Simulation summary

| Formula | Space group | Functional | Remark | Result |
|---|---|---|---|---|
| tetragonal yttrium bismuth vanadium oxide (YBiV₂O₈) | I4̄m2 | HSE | - | unit cell volume (Z = 2) 330.5 Å³ |
| tetragonal Fe-Pt compound Fe₄Pt₅ | I4/mmm | MEAM (force field) | - | unit cell volume (18 atoms) 246.1 Å³ |
| hexagonal scandium ruthenium phosphide (ScRu₆P₄) | P6̄m2 | r²SCAN | - | unit cell volume 150.0 Å³; number of atoms in the cell 11 |
| trigonal vanadium selenide (VSe₂) | P3̄m1 | PBE+D3(BJ) | - | unit cell volume 56.40 Å³; number of formula units Z 1 |
| hexagonal zirconium ruthenium aluminum nitride (Zr₄RuAlN₂) | P6̄m2 | PET-MAD-S 1.6 (machine-learned potential) | - | conventional cell volume (Z = 1) 126.4 Å³ |
| CsCl-type FeAl | - | r2SCAN-L | - | cell volume V (Z = 1) 24.16 Å³; volume per atom 12.08 Å³ |
| rhombohedral Sc-Pd-In compound ScPd₂In₂ | R3̄m | r²SCAN | - | conventional cell volume (hexagonal axes) 279.1 Å³; number of formula units Z 3 |
| L10 NiMn | P4/mmm | r2SCAN+rVV10 | - | unit cell volume 24.62 Å³; number of atoms in the cell 2; volume per atom 12.31 Å³ |
| tetragonal hafnium tantalum silicide (HfTaSi₂) | P4/mmm | GGA-PBEsol | - | unit cell volume (Z = 1) 70.03 Å³; volume per atom 17.51 Å³ |
| WN | P63mc | rev-vdW-DF2 | - | unit-cell volume (Z = 2) 46.82 Å³ |
| hexagonal tungsten titanium carbide (WTiC₂) | P6̄m2 | r²SCAN | - | volume of the unit cell (Z = 1) 42.10 Å³ |
| hexagonal Ag-Au-Sn compound AgAu₄Sn | P6̄m2 | GGA-PBEsol | - | conventional cell volume 109.3 Å³; number of atoms in the cell 6 |
| β-PtAl | - | DFT-LDA | - | conventional cell volume 28.23 Å³; number of formula units Z 1; volume per atom 14.11 Å³ |
| hexagonal NaHg₂O₂I | P6₂22 | r²SCAN | - | unit-cell volume 392.4 Å³; number of formula units Z 3 |
| CaGeF4 | Amm2 | GGA-PBEsol | - | volume of the unit cell (Z = 2) 165.8 Å³ |
| tetragonal calcium sulfide (CaS₂) | I4/mcm | r²SCAN | - | cell volume V 252.1 Å³; number of formula units Z 4 |
| tetragonal thallium magnesium hydride (Tl₂MgH₄) | I4/mmm | DFT-LDA | - | unit cell volume 190.9 Å³; number of atoms in the cell 14 |
| NaMgAsO4 | I-4 | r²SCAN | - | cell volume 211.3 Å³; number of atoms in the cell 14 |
| Sc6Zr2O | C2/m | SevenNet-0 (machine-learned potential) | doubtful: it relaxed to a cell whose proportions differ from the given one's by over 8% | unit-cell volume 387.6 Å³; number of atoms in the cell 18 |
| monoclinic Y-Co-Ir-Ni compound Y₂CoIr₂Ni | C2/m | HISS | - | unit cell volume 195.9 Å³; number of atoms in the cell 12 |
| Mg2TiO4 | C2/m | r2SCAN+D3(BJ) | - | unit cell volume 160.5 Å³; number of atoms in the cell 14 |
| orthorhombic Pb₃SSe₂ | Immm | GGA-PBEsol | - | conventional cell volume 329.9 Å³; number of formula units Z 2; volume per atom 27.50 Å³ |
| monoclinic lanthanum lutetium fluoride (LaLuF₆) | P2/m | SevenNet-l3i5 (machine-learned potential) | - | volume of the conventional unit cell (Z = 1) 127.1 Å³; volume per atom 15.89 Å³ |
| trigonal iridium germanide (IrGe₄) | P3₁21 | r²SCAN | - | unit-cell volume (Z = 3) 262.7 Å³ |
| tetragonal francium copper fluoride (FrCuF₃) | I4/mcm | r²SCAN | - | unit cell volume (Z = 4) 350.8 Å³; volume per atom 17.54 Å³ |
| trigonal Cu-Al compound CuAl₂ | P3̄m1 | GGA-PBEsol | - | conventional cell volume (Z = 1) 42.98 Å³ |
| SrAu3Al4 | P4/mmm | r²SCAN | - | volume of the conventional unit cell 161.1 Å³; number of formula units Z 1; volume per atom 20.14 Å³ |
| tetragonal Ti-Co-Cu compound Ti₄CoCu | P4/mmm | PET-OMat-S (machine-learned potential) | - | cell volume (6 atoms) 89.31 Å³ |
| Ba4GeTe2 | I-42d | r²SCAN | - | unit cell volume 1123 Å³; number of atoms in the cell 28 |
| rhombohedral zirconium chloride (ZrCl) | R3̄m | vdW-DF-cx | - | cell volume (hexagonal axes) 268.2 Å³; number of formula units Z 6; volume per atom 22.35 Å³ |
| SBr3Cl | I-43m | r2SCAN+rVV10 | - | cell volume (Z = 8) 1114 Å³; volume per atom 27.85 Å³ |
| trigonal magnesium cadmium telluride (MgCd₂Te₃) | P3m1 | GGA-PBEsol | - | unit cell volume 408.0 Å³; number of formula units Z 2; volume per atom 34.00 Å³ |